Sc5AlN6 [P2/m]
functional: DFT-PBEsol
softest optical mode frequency at q = 0 (negative if unstable): 177.1 cm⁻¹
linear CTE α_avg (300 K): 8.292 ×10⁻⁶ K⁻¹
average Grüneisen parameter at 300 K: 1.869
heat capacity Cp at 300 K: 227.6 J/(mol K)
entropy at 298.15 K: 181.1 J/(mol K)

MnBO3 [C2/c]
functional: r²SCAN+U
Cv (T = 50 K): 5.0 J/(mol K)
Cv (T = 100 K): 24.0 J/(mol K)
Cv (T = 200 K): 57.0 J/(mol K)
Cv (T = 298 K): 77.0 J/(mol K)
Cv (T = 600 K): 105.5 J/(mol K)
Cv (T = 1000 K): 116.5 J/(mol K)

4H hexagonal Ag
functional: r²SCAN, harmonic
phonon entropy at 298 K calculated with r2SCAN: 43.4 J/(mol K)
highest Γ-point phonon frequency without LO-TO splitting (r2SCAN): 164 cm⁻¹
softest unstable phonon frequency calculated with the r2SCAN functional (negative, or 0 if there is none): 0 cm⁻¹
r2SCAN frequency of the lowest optical mode at Γ (negative values denote imaginary frequencies): 48 cm⁻¹
mode-averaged phonon frequency ω_avg from the r2SCAN meta-GGA: 106 cm⁻¹
ZPVE (r²SCAN): 19.7 meV per atom
experiment: Ag (fcc, Fm-3m): standard entropy = 42.68 J/(mol K) (298.15 K, annealed)

K2NaInAs2 [Ibam]
functional: r²SCAN+rVV10
Cv (T = 50 K): 63.0 J/(mol K)
Cv (T = 100 K): 113.4 J/(mol K)
Cv (T = 200 K): 138.6 J/(mol K)
Cv (T = 298 K): 144.6 J/(mol K)
Cv (T = 600 K): 148.2 J/(mol K)
Cv (T = 1000 K): 149.4 J/(mol K)